Calculated properties

GW (G0W0@r2SCAN) gives α-NaFeO2-type SrHfN2 (R-3m) a calculated band gap Eg of 1.2 eV. r2SCAN+rVV10 with HSE06 band edges gives Fm-3m Al(100) on P4/nmm AgLaOS(001), fit 2 (remark: this method failed a lab check: a barrier's change between two metals on one substrate) a φBn of 1.43 eV and a φBp of 0.966 eV. PBEsol gives the (110) surface of BaLa8Ir4 (C2/m) (12.3 Å film) an E_vac − EF of 2.6 eV. PBEsol predicts that hexagonal Ce₆CoSn₂ (P-62m) has a mass per unit volume of 8.554 g/cc, an average distance from each atom to its closest neighbor of 2.966 Å, a cell parameter a of 8.552 Å, a unit-cell parameter c of 3.485 Å and an average distance between Ce and its 2 nearest neighbours of 2.940 Å. HSE06 predicts that monoclinic Mn₂FeSe₄ (C2/m) has a calculated Eg (one spin channel) of 2.43 eV. r2SCAN with HSE06 band edges predicts that interstitial H in GeSi2O6 (C2/c) has a ZPL position for hole capture by a center of charge -1 of 4.35 eV, a lattice relaxation energy for hole capture by the -1 charge state of 2.53 eV, an emission peak energy for radiative hole capture in charge state -1 of 1.81 eV and a PL FWHM (300 K, hole capture, initial charge -1) of 0.99 eV. HSE06 predicts that monoclinic HgAu₂GeSeS₃ (Cm) has a calculated band gap Eg of 1.3 eV. r2SCAN predicts that rhombohedral Pb₂AsI (R3m) (using the Ca₂AsI cell parameters) has an average distance from each atom to its closest neighbor of 3.036 Å and an average nearest-neighbor distance at the 3-coordinate Pb site of 2.946 Å. HSE06 predicts that Si-site Tl in amorphous O-Si (33.3 at.% Si, balance O) (remark: this method missed its lab check; a learned potential made the glass; HSE06 spreads holes too much in silica) has a spread (1σ) across sites of the vertical defect level above Ev for charge 0 to -1 of 0.33 eV, a spread (1σ) across sites of the vertical defect level above Ev for charge -1 to 0 of 0.07 eV and a spread (1σ) across sites of the vertical defect level above Ev for charge -2 to -1 of 0.57 eV. r2SCAN predicts that monoclinic ScZrFeSi₂ (C2/m) has a G of 86.4 GPa, a Young's modulus of 211 GPa, a Poisson's ratio σ of 0.22, a mass per unit volume of 5.01 g/cc, a bulk modulus B of 127 GPa and an A^U of 0.18. r2SCAN gives tetragonal Ta₂WPt (P4/nmm) a bulk modulus of 247 GPa. r2SCAN+rVV10 predicts that tetragonal RbAmS₄ (P4/nbm) has an average Bader volume of Rb of 27.7 Å³, an average Bader volume of Am of 19.4 Å³ and an average Bader volume of S of 25.0 Å³. r2SCAN gives TaMoC (C2/m) a shortest Mo–C distance of 2.12 Å and a shortest Ta–C distance of 2.14 Å. r2SCAN predicts that a (10-10)-oriented hexagonal Zr₆CoAl₂ surface (P-62m) (Zr-terminated, with Al beneath) has a mean of the two principal surface stresses (tension positive) of 1.5 N/m. r2SCAN+D4 gives the (20-3) surface of BiS2 (C2/m) (remark: may be polar) a γ_surf of 0.5 J m⁻². r2SCAN+rVV10 predicts that monoclinic Tl₂BiSbTe₄ (P2/m) has an average Bader volume of Tl of 31.3 Å³, an average Bader volume of Bi of 26.9 Å³, an average Bader volume of Sb of 26.0 Å³ and an average Bader volume of Te of 39.1 Å³. HSE06 predicts that monoclinic Ga2S3 (Cc) (-1% uniaxial strain along [010]) has a calculated smallest direct gap of 2.924 eV, an E_strain of 0.373 meV per atom and a uniaxial stress (tension positive) of -0.529 GPa. Experiment gives unstrained Ga2S3 (α, monoclinic, Cc) an optical gap of 3.44 eV. r2SCAN gives monoclinic Sc₅Ga₅Al₂ (C2/m) a mean imaginary dielectric constant ε₂ due to interband transitions at wavelengths of 800 to 2500 nm of 38. r2SCAN predicts that WMnMoAl (F-43m) (on the lattice of WMnFeAl) (remark: without LO-TO splitting) has a maximum zone-center phonon frequency (no LO-TO splitting) of 417 cm^-1. HSE06 predicts that Zn vacancy in Zn2Ti3O8 (P4332) (remark: further charges may be stable) has a (2+/2-) level relative to the valence band maximum of 1.56 eV and a (2+/2-) level's depth below the conduction band minimum of 2.85 eV. WC gives Ca4Cu (Pm-3m) an electronic DOS in a window of about ±0.2 eV centered on the Fermi energy of 1.004 states/eV per atom. r2SCAN gives tetragonal HfZrNi₂Cu₂Al₂ (P-4m2) an ε″ (interband, 3 eV) of 15 and an ε″ (interband, 5 eV) of 12. r2SCAN gives antiperovskite Ca3SnO (Pm-3m) (-4.5% uniaxial strain along [111], other dimensions held) (remark: without LO-TO splitting) a maximum zone-center phonon frequency (no LO-TO splitting) of 332 cm^-1. r2SCAN gives rhombohedral BaAlF₆ (R-3m) a root-mean-square displacement of Ba along one axis at 298 K of 0.112 Å, a root-mean-square displacement of Al along one axis at 298 K of 0.102 Å and a root-mean-square displacement of F along one axis at 298 K of 0.144 Å. LDA predicts that monoclinic C₃H₄I₂O₂ (P2₁/c) (at a pressure of 1 GPa) has an electron effective mass of 2.96 m₀. r2SCAN+rVV10 with HSE06 band edges gives P-site C in triclinic AgP₁₅ (P-1) (2i, frac. coords. 0.12 0.65 0.64, growth conditions minimizing the defect's E_form) an E_f(q = +1, EF = E_VBM) of 2.73 eV, an E_f(q = 0, EF = E_VBM) of 2.25 eV and an E_f(q = -1, EF = E_VBM) of 2.86 eV. r2SCAN+U and HSE06 gives trigonal Ca₂NiMnO₆ (P312) (remark: signs depend on the cell's orientation) an e14 of 0.22 C m⁻² and an e22 of -0.01 C m⁻². r2SCAN predicts that Mg2Au4Ga (C2/m) has a CIE L* of 88, an a* value of -1, a CIELAB b* of 0.00 and a chroma C* of 1. HSE06 predicts that KHSe (R3m) has a C13 of 7.96 GPa, a C33 of 16.46 GPa, a C44 of 8.68 GPa, a polycrystalline Poisson's ratio ν (Hill average) of 0.328, an aggregate compressional wave velocity VP of 2.804 km s⁻¹ and a polycrystalline shear wave velocity of 1.418 km s⁻¹. HSE06 gives monoclinic Tl₂SnCl₄F₂ (C2/m) a calculated band gap Eg of 4.0 eV. r2SCAN predicts that tetragonal FePd₁₂Sn₃ (P4/mmm) has a mean atomic volume of 16 Å³/atom. SCAN predicts that AgNaIn2S4 (I-42m) (remark: doubtful: it includes the strain energy of another functional's geometry) has an enthalpy of formation of -0.8 eV per atom.